Nb₃Se₂ in No. 139 was studied in r2SCAN+rVV10, where its volume of the conventional unit cell equals 195.9 Å³ and its number of formula units Z equals 2.
Rb₃Pu₃SnSe₈ in No. 166 was studied in r2SCAN+rVV10, where its volume of the conventional unit cell (hexagonal axes, Z = 3) equals 1477 Å³.
NbTaSi in No. 46 was studied in r2SCAN, where its volume of the conventional unit cell (12 atoms) equals 193.8 Å³ and its volume per atom equals 16.15 Å³.
Within r2SCAN, AgInS₂ in No. 140 is found to have a volume of the conventional unit cell of 338.3 Å³ and a number of formula units Z of 4.
Within PBE, In2GaAs3 in P63mc is found to have a volume of the conventional unit cell of 332.4 Å³, a number of atoms in the cell of 12 and a volume per atom of 27.70 Å³.
Within optB86b-vdW, Heusler Ni₂MnSn is found to have a volume of the conventional unit cell (Z = 4) of 216.8 Å³.
SnSi3O8 in P2/m was studied in revPBE, where its volume of the conventional unit cell (12 atoms) equals 111.8 Å³ and its volume per atom equals 9.318 Å³.
TaNbO₅ in No. 26 was studied in r2SCAN+rVV10, where its volume of the conventional unit cell (14 atoms) equals 171.6 Å³.